Simulation summary

r²SCAN gives Mg8Rh2Bi3 [Cmmm] a formation energy relative to the convex hull of 139 meV atom⁻¹, a cohesive energy per atom of 2.65 eV atom⁻¹, a density of states at the Fermi energy of 0.30 per eV per atom, a band value of the electronic specific heat coefficient of 9.1 mJ/(mol K²), a ρ_calc of 5.70 g/cm³ and a spin-orbit-corrected formation energy per atom of -0.221 eV atom⁻¹.
r²SCAN predicts that Ta3VW2 [P4/mmm] has a formation energy relative to the convex hull of 52 meV atom⁻¹, a cohesive energy per atom of 7.48 eV atom⁻¹, a density of states at the Fermi energy of 0.92 per eV per atom, a band value of the electronic specific heat coefficient of 12.96 mJ/(mol K²), a ρ_calc of 15.96 g/cm³ and a spin-orbit-corrected formation energy per atom of -0.067 eV atom⁻¹.